{"compound": "TiTa2Pd", "space_group": "P4mm", "method": "r2SCAN meta-GGA", "width of hyperbolic range [eV]": 0.00, "mean interband ε2 from 800 to 2500 nm": 48}
{"compound": "La3Cu4As4O2", "space_group": "I4/mmm", "method": "r2SCAN meta-GGA", "width of hyperbolic range [eV]": 0.14, "mean interband ε2 from 800 to 2500 nm": 10}
{"compound": "Sr2Mg2Cu", "space_group": "C2/c", "method": "r2SCAN meta-GGA", "width of hyperbolic range [eV]": 0.00, "mean interband ε2 from 800 to 2500 nm": 37}
{"compound": "La3Pd3Al", "space_group": "Cmcm", "method": "r2SCAN meta-GGA", "width of hyperbolic range [eV]": 0.00, "mean interband ε2 from 800 to 2500 nm": 47}
{"compound": "LaYPd4Sn2", "space_group": "P-6m2", "method": "r2SCAN meta-GGA", "width of hyperbolic range [eV]": 0.00, "mean interband ε2 from 800 to 2500 nm": 23}
{"compound": "ordered Ba0.5Sr0.5PtAs", "space_group": "P-3m1", "method": "r2SCAN+rVV10", "width of hyperbolic range [eV]": 0.54, "mean interband ε2 from 800 to 2500 nm": 11}
{"compound": "Nb6NiRu", "space_group": "I4/mmm", "method": "r2SCAN meta-GGA", "width of hyperbolic range [eV]": 0.00, "mean interband ε2 from 800 to 2500 nm": 73}
{"compound": "SrLaPt8B2", "space_group": "P6/mmm", "method": "r2SCAN meta-GGA", "width of hyperbolic range [eV]": 0.00, "mean interband ε2 from 800 to 2500 nm": 37}
{"compound": "NaPd4P2", "space_group": "Cmmm", "method": "r2SCAN meta-GGA", "width of hyperbolic range [eV]": 0.00, "mean interband ε2 from 800 to 2500 nm": 36}
{"compound": "LaRuRhGa2", "space_group": "I-4m2", "method": "r2SCAN meta-GGA", "width of hyperbolic range [eV]": 0.00, "mean interband ε2 from 800 to 2500 nm": 40}
{"compound": "ScMg2Ir", "space_group": "Cmcm", "method": "r2SCAN meta-GGA", "width of hyperbolic range [eV]": 0.00, "mean interband ε2 from 800 to 2500 nm": 29}
{"compound": "Y2Ni3RuGe4", "space_group": "P-4m2", "method": "r2SCAN meta-GGA", "width of hyperbolic range [eV]": 0.00, "mean interband ε2 from 800 to 2500 nm": 37}
{"compound": "Ca2In3Bi3", "space_group": "Pmmm", "method": "r2SCAN+rVV10", "width of hyperbolic range [eV]": 0.00, "mean interband ε2 from 800 to 2500 nm": 62}
{"compound": "Ba3Pt7Al2", "space_group": "R-3m", "method": "r2SCAN meta-GGA", "width of hyperbolic range [eV]": 0.00, "mean interband ε2 from 800 to 2500 nm": 37}
{"compound": "ordered Sr0.5Ca0.5MgBi2", "space_group": "I4mm", "method": "r2SCAN+rVV10", "width of hyperbolic range [eV]": 1.25, "mean interband ε2 from 800 to 2500 nm": 4.2}
{"compound": "Ti2RhPdAl2", "space_group": "P-6m2", "method": "r2SCAN meta-GGA", "width of hyperbolic range [eV]": 0.00, "mean interband ε2 from 800 to 2500 nm": 51}